DFT results

Formula  Symmetry  observed  Theory  Result
AcRb2SbTe4  P2/m, No. 10  -  r2SCAN+rVV10 shifted to the HSE06 gap  static index of refraction (electronic only) 2.87; clamped-ion dielectric permittivity ε(∞) 8.25; optical constant n at 589 nm 3.72; Δn (long-wavelength limit) 0.344; Δn at 589 nm 1.015; direct-transition absorption onset at α = 1 × 10⁴ cm⁻¹ 2.02 eV
LiBSe3  P-1  -  r2SCAN shifted to the HSE06 gap  static index of refraction (electronic only) 2.32; clamped-ion dielectric permittivity ε(∞) 5.40; optical constant n at 589 nm 2.50; Δn (long-wavelength limit) 0.765; Δn at 589 nm 0.961; direct-transition absorption onset at α = 1 × 10⁴ cm⁻¹ 2.97 eV
C15H13ClN4O4  P-1, No. 2  -  r2SCAN+rVV10 shifted to the HSE06 gap  static index of refraction (electronic only) 1.79; clamped-ion dielectric permittivity ε(∞) 3.20; optical constant n at 589 nm 1.86; Δn (long-wavelength limit) 0.456; Δn at 589 nm 0.565; νd 14
TiCuTeO6  C2/c, No. 15  -  r2SCAN shifted to the HSE06 gap  static index of refraction (electronic only) 2.09; clamped-ion dielectric permittivity ε(∞) 4.37; optical constant n at 589 nm 2.15; Δn (long-wavelength limit) 0.128; Δn at 589 nm 0.128; νd 23
C6H4Br2O2S  Cc  -  r2SCAN+rVV10 shifted to the HSE06 gap  static index of refraction (electronic only) 1.85; clamped-ion dielectric permittivity ε(∞) 3.41; optical constant n at 589 nm 1.90; Δn (long-wavelength limit) 0.121; Δn at 589 nm 0.138; νd 22
C12H6N4O2Zn  Pc, No. 7  -  r2SCAN+rVV10 shifted to the HSE06 gap  static index of refraction (electronic only) 1.92; clamped-ion dielectric permittivity ε(∞) 3.70; optical constant n at 589 nm 2.03; Δn (long-wavelength limit) 0.641; Δn at 589 nm 0.795; νd 10
Li3Ge3P7  P21/m, No. 11  -  r2SCAN shifted to the HSE06 gap  static index of refraction (electronic only) 3.00; clamped-ion dielectric permittivity ε(∞) 9.01; optical constant n at 589 nm 3.44; Δn (long-wavelength limit) 0.272; Δn at 589 nm 0.395; direct-transition absorption onset at α = 1 × 10⁴ cm⁻¹ 1.90 eV
SrMnOS  Cmc21  -  r2SCAN shifted to the HSE06 gap  static index of refraction (electronic only) 2.07; clamped-ion dielectric permittivity ε(∞) 4.28; optical constant n at 589 nm 2.15; Δn (long-wavelength limit) 0.109; Δn at 589 nm 0.137; νd 18
Ag2MgSiSe3S  Cm  -  r2SCAN shifted to the HSE06 gap  static index of refraction (electronic only) 2.41; clamped-ion dielectric permittivity ε(∞) 5.83; optical constant n at 589 nm 2.64; Δn (long-wavelength limit) 0.126; Δn at 589 nm 0.114; direct-transition absorption onset at α = 1 × 10⁴ cm⁻¹ 2.09 eV
C38H30Cl2O2P2Ru  P-1, No. 2  -  r2SCAN+rVV10 shifted to the HSE06 gap  static index of refraction (electronic only) 1.83; clamped-ion dielectric permittivity ε(∞) 3.36; optical constant n at 589 nm 1.88; Δn (long-wavelength limit) 0.137; Δn at 589 nm 0.151; νd 23
ULiBr2Cl4  C2, No. 5  -  r2SCAN+rVV10 shifted to the HSE06 gap  static index of refraction (electronic only) 1.94; clamped-ion dielectric permittivity ε(∞) 3.75; optical constant n at 589 nm 2.02; Δn (long-wavelength limit) 0.070; Δn at 589 nm 0.096; νd 14
Ti6Bi7YO24  P1, No. 1  -  r2SCAN shifted to the HSE06 gap  static index of refraction (electronic only) 2.34; clamped-ion dielectric permittivity ε(∞) 5.46; optical constant n at 589 nm 2.42; Δn (long-wavelength limit) 0.049; Δn at 589 nm 0.058; νd 23
ZrTl2Br6  R-3, No. 148  -  r2SCAN+rVV10 shifted to the HSE06 gap  static index of refraction (electronic only) 2.15; clamped-ion dielectric permittivity ε(∞) 4.62; optical constant n at 589 nm 2.25; Δn (long-wavelength limit) 0.031; Δn at 589 nm 0.036; νd 15
C3H4Cl2CuN2S  P21/c, No. 14  -  r2SCAN+rVV10 shifted to the HSE06 gap  static index of refraction (electronic only) 1.86; clamped-ion dielectric permittivity ε(∞) 3.44; optical constant n at 589 nm 1.90; Δn (long-wavelength limit) 0.173; Δn at 589 nm 0.184; νd 26
LaRb2CsBr6  P21/c, No. 14  -  r2SCAN+rVV10 shifted to the HSE06 gap  static index of refraction (electronic only) 1.67; clamped-ion dielectric permittivity ε(∞) 2.78; optical constant n at 589 nm 1.69; Δn (long-wavelength limit) 0.011; Δn at 589 nm 0.011; νd 37
C3H6BiI2NS2  C2/c, No. 15  -  r2SCAN+rVV10 shifted to the HSE06 gap  static index of refraction (electronic only) 2.22; clamped-ion dielectric permittivity ε(∞) 4.94; optical constant n at 589 nm 2.38; Δn (long-wavelength limit) 0.025; Δn at 589 nm 0.080; νd 9.5
VTaF6  R-3m, No. 166  -  r2SCAN+U shifted to the HSE06 gap  static index of refraction (electronic only) 1.56; clamped-ion dielectric permittivity ε(∞) 2.43; optical constant n at 589 nm 1.67; Δn (long-wavelength limit) 0.010; Δn at 589 nm 0.033; direct-transition absorption onset at α = 1 × 10⁴ cm⁻¹ 2.30 eV
K2InCl4F  P4/mmm  -  r2SCAN+rVV10 shifted to the HSE06 gap  static index of refraction (electronic only) 1.61; clamped-ion dielectric permittivity ε(∞) 2.61; optical constant n at 589 nm 1.63; Δn (long-wavelength limit) 0.066; Δn at 589 nm 0.072; νd 45
N2H8PtCl6  Fm-3m, No. 225  refractive index 1.8 (at 589 nm, 298 K)  r2SCAN+rVV10 shifted to the HSE06 gap  static index of refraction (electronic only) 1.94; clamped-ion dielectric permittivity ε(∞) 3.77; optical constant n at 589 nm 2.02; νd 17; direct-transition absorption onset at α = 1 × 10⁴ cm⁻¹ 3.54 eV; computed absorption onset relative to the band gap 0.52 eV
Ba2GdPaO6  Fm-3m  -  r2SCAN shifted to the HSE06 gap  static index of refraction (electronic only) 1.93; clamped-ion dielectric permittivity ε(∞) 3.72; optical constant n at 589 nm 1.96; νd 45; direct-transition absorption onset at α = 1 × 10⁴ cm⁻¹ 6.08 eV; computed absorption onset relative to the band gap 0.82 eV
Rb3NpSb2Te6  C2/m  -  r2SCAN+rVV10 shifted to the HSE06 gap  static index of refraction (electronic only) 3.02; clamped-ion dielectric permittivity ε(∞) 9.14; optical constant n at 589 nm 3.87; Δn (long-wavelength limit) 0.363; Δn at 589 nm 0.977; direct-transition absorption onset at α = 1 × 10⁴ cm⁻¹ 2.16 eV
C6H10CuN8O6  P-1  -  r2SCAN+rVV10 shifted to the HSE06 gap  static index of refraction (electronic only) 1.67; clamped-ion dielectric permittivity ε(∞) 2.80; optical constant n at 589 nm 1.69; Δn (long-wavelength limit) 0.308; Δn at 589 nm 0.323; νd 48
IrAt3  C2/m, No. 12  -  r2SCAN shifted to the HSE06 gap with spin–orbit coupling  static index of refraction (electronic only) 3.28; clamped-ion dielectric permittivity ε(∞) 10.8; optical constant n at 589 nm 3.15; Δn (long-wavelength limit) 0.224; Δn at 589 nm 0.348; direct-transition absorption onset at α = 1 × 10⁴ cm⁻¹ 1.30 eV
PuCe3O8  Cmmm, No. 65  -  r2SCAN shifted to the HSE06 gap  static index of refraction (electronic only) 2.37; clamped-ion dielectric permittivity ε(∞) 5.61; optical constant n at 589 nm 2.50; Δn (long-wavelength limit) 0.043; Δn at 589 nm 0.070; direct-transition absorption onset at α = 1 × 10⁴ cm⁻¹ 2.88 eV